First-principles data

Within r2SCAN, SrAg6O4 in No. 52 is found to have an electric field gradient Vzz at Sr of -4.85 ×10²¹ V/m², a strontium electric field gradient (EFG) asymmetry parameter of 0.33, a modulus of the strontium nuclear quadrupole coupling e²Qq/h of 35.8 MHz and a highest pure quadrupole resonance frequency of strontium of 5.91 MHz.
Within r2SCAN, Y4CPS2 in No. 10 is found to have an electric field gradient Vzz at C of 0.22 ×10²¹ V/m², a carbon electric field gradient (EFG) asymmetry parameter of 0.08, an electric field gradient Vzz at P of 0.64 ×10²¹ V/m² and a phosphorus electric field gradient (EFG) asymmetry parameter of 0.26.
Rb3Ba2PaTe6 in No. 12 was studied in r2SCAN+rVV10, where its electric field gradient Vzz at Ba equals 3.48 ×10²¹ V/m², its barium electric field gradient (EFG) asymmetry parameter equals 0.16, its modulus of the barium nuclear quadrupole coupling e²Qq/h equals 19.8 MHz, its highest pure quadrupole resonance frequency of barium equals 9.96 MHz, its electric field gradient Vzz at Pa equals -1.65 ×10²¹ V/m² and its protactinium electric field gradient (EFG) asymmetry parameter equals 0.14.
Within r2SCAN, Co5NiPt4 in No. 47 is found to have an electric field gradient Vzz at Ni of 2.43 ×10²¹ V/m², a modulus of the nickel nuclear quadrupole coupling e²Qq/h of 9.50 MHz and a highest pure quadrupole resonance frequency of nickel of 4.75 MHz.
Within r2SCAN+rVV10, CdSnCl4 in No. 10 is found to have an electric field gradient Vzz at Cd of 2.40 ×10²¹ V/m², a cadmium electric field gradient (EFG) asymmetry parameter of 0.60, an electric field gradient Vzz at Sn of 3.64 ×10²¹ V/m² and a tin electric field gradient (EFG) asymmetry parameter of 0.75.
Within r2SCAN, Mg5Zn in Amm2 is found to have an electric field gradient Vzz at Zn of 1.54 ×10²¹ V/m², a zinc electric field gradient (EFG) asymmetry parameter of 0.22, a modulus of the zinc nuclear quadrupole coupling e²Qq/h of 4.54 MHz and a highest pure quadrupole resonance frequency of zinc of 1.35 MHz.